When NpO$_2$ (Fm$\bar{3}$m, No. 225) is calculated with r²SCAN+U, the conventional cell volume is 160.9 Å³ and the number of formula units Z is 4.
When rock salt BaS is calculated with r2SCAN, the conventional cell volume (Z = 4) is 265.4 Å³.
We ran PBEsol on Ti6C5 (C2/m) and found that its conventional cell volume is 238.4 Å³, its number of atoms in the cell is 22 and its volume per atom is 10.84 Å³.
When Ba$_6$AgIn$_3$ (P2$_1$/m, No. 11) is calculated with r²SCAN+rVV10, the conventional cell volume is 776.8 Å³, the number of atoms in the cell is 20 and the volume per atom is 38.84 Å³.
When LuCo$_2$Si$_2$ (I4/mmm, No. 139) is calculated with r2SCAN, the conventional cell volume (Z = 2) is 138.9 Å³ and the volume per atom is 13.89 Å³.
When Nb$_4$CoGe (I422, No. 97) is calculated with r2SCAN, the conventional cell volume is 195.6 Å³, the number of atoms in the cell is 12 and the volume per atom is 16.30 Å³.
When TaW (P2/m) is calculated with PET-MAD-S 1.6 (machine-learned potential), the conventional cell volume (8 atoms) is 135.2 Å³.
We ran r²SCAN+U on Ni$_7$Al$_{16}$SnO$_{32}$ (Cm, No. 8) and found that its conventional cell volume is 1080 Å³ and its number of atoms in the cell is 112.
When Be$_4$Ti$_2$N$_5$ (R$\bar{3}$m, No. 166) is calculated with r2SCAN, the conventional cell volume (hexagonal axes) is 265.0 Å³ and the number of formula units Z is 3.
When CsRbSn4Br10 (I422) is calculated with HSE06, the conventional cell volume is 1149 Å³, the number of formula units Z is 2 and the volume per atom is 35.90 Å³.
When BaRuAs$_2$ (R$\bar{3}$m, No. 166) is calculated with r²SCAN+SOC, the conventional cell volume (hexagonal axes, 12 atoms) is 271.9 Å³.
We ran r2SCAN on YZr$_2$ (P6/mmm, No. 191) and found that its conventional cell volume (3 atoms) is 77.10 Å³.